DFT results

| Compound | Symmetry | Case | Theory | Remark | Electron effective mass [m₀] |
|---|---|---|---|---|---|
| ZrTeHI | R3m | freestanding sheet, 2 monolayers | HISS | - | 1.26 |
| NaAlSiTe4 | I-4 | - | r²SCAN | - | 1.79 |
| Li4GaSbO6 | C2 | - | r²SCAN | - | 0.53 |
| Cd5S3Se2 | Cm | - | DFT-LDA | - | 0.06 |
| CrUS4 | P2/m | - | r²SCAN+rVV10 | - | 6.30 |
| La3AsO7 | Cmcm | - | r²SCAN | - | 0.80 |
| InAl2GaP2Sb2 | P1 | - | r²SCAN | doubtful | 0.20 |
| CsRhSe2 | P-3m1 | - | r²SCAN | doubtful | 0.41 |
| Li2CaIrCl8 | P-1 | - | r²SCAN+rVV10 | - | 21.00 |
| NaAg3Sr2S4 | Cm | - | GGA-PBEsol | - | 0.18 |
| NpHCl2 | P63/mmc | - | r²SCAN+rVV10 | - | 8.80 |
| Ca2TeSe | P4/mmm | - | r²SCAN+rVV10 | - | 0.37 |
| delafossite AgCoO2 | R-3m | - | r²SCAN+U | - | 0.69 |
| La3YCu4S4Te4 | P1 | - | r²SCAN | - | 0.40 |
| MgZn3STe3 | Amm2 | +2% axial strain along [100] at fixed cross-section | HSE | - | 0.16 |
| Cs3Rb5Se4 | Pm | - | GGA-PBEsol | - | 0.27 |